First-principles data

A neutral W-on-Ru antisite in WRu (P-6m2) (36-atom cell, Ru-rich) was studied in PBEsol, where its E_f equals 0.84 eV. Within PET-MAD-S 1.6 (machine-learned potential), neutral indium on the arsenic site in Al1 As1 In1 Sb1 (No. 160) (28-atom supercell, referenced to the pure elements) is found to have an E_f of 0.97 eV. Within SevenNet-0 (machine-learned potential), neutral hafnium on the titanium site in Cu1 Hf1 Sb3 Ti1 (No. 25) (24-atom supercell, referenced to the pure elements) is found to have an E_f of 0.08 eV. A neutral silicon vacancy (site 1 of 2) in Ni1 P4 Si3 (No. 121) (32-atom supercell, referenced to the pure elements) was studied in MACE-MPA-0 (machine-learned potential), where its E_f equals 0.64 eV.